Within r2SCAN meta-GGA, Rh3S4V (P-43m) (temperature: 600 K) (remark: metallic, and in good metals electrons carry most of the heat; the lattice part leaves out scattering by electrons, so may be too high) is found to have a κL of 1.2 W/m·K, an isotopically pure lattice thermal conductivity of 1.2 W/m·K, a κL at 100 nm grain size of 0.98 W/m·K, a lattice contribution to the thermal diffusivity of 0.59 mm²/s, a constant-volume volumetric heat capacity ρc_v of 1.97 MJ/(m³ K) and a heat-capacity-weighted phonon–phonon linewidth in per cent of frequency of 5.9.
Within r2SCAN meta-GGA, N2STe2Y4 (C2/m) (temperature: 600 K) is found to have a median free path of the heat carriers of 11 nm, a median group velocity of heat-carrying phonons of 2.3 km s⁻¹ and a median relaxation time τ of the heat carriers of 4.8 ps.
Al8FO27Ta6 (P1) was studied in r2SCAN meta-GGA, where its electron effective mass along an axis tilted 14 degrees from [111] equals 7.4 m0, its electron effective mass along an axis tilted 8 degrees from [01−1] equals 9.8 m0 and its electron effective mass me* at 13° from a equals 16 m0.
Ga9LaNi2 (P6/mmm) was studied in r2SCAN meta-GGA (remark: elastically unstable), where its mass density equals 7.09 g cm⁻³.
Within r2SCAN meta-GGA, Ta3Zr (Cmmm) is found to have a Zr 4d partial density of states at the Fermi level per eV per Zr atom of 1.43 and a Ta 5d partial density of states at the Fermi level per eV per Ta atom of 1.10.
GaMn2Zn6 (Fmmm) was studied in r2SCAN meta-GGA, where its zz component of the Mn electric-field-gradient tensor in its principal axis system equals 1.93 ×10²¹ V/m², its EFG asymmetry parameter η at the Mn site equals 0.50, its magnitude of e²qQ/h at the Mn site equals 15.4 MHz, its position of the highest-frequency peak in the manganese NQR spectrum equals 4.42 MHz, its zz component of the Ga electric-field-gradient tensor in its principal axis system equals 5.53 ×10²¹ V/m² and its EFG asymmetry parameter η at the Ga site equals 0.49.
Within r2SCAN meta-GGA, AgCu2Sn (Fm-3m) is found to have a plasma frequency ωp of 7.56 eV, a root mean square (RMS) electron velocity on the Fermi surface of 12.6 ×10⁵ m/s and an electrical resistivity times electron MFP of 10.9 ×10⁻¹⁶ Ω m².
Ni2Te3Se (C2/m) was studied in r2SCAN+rVV10, where its bulk modulus equals 55 GPa.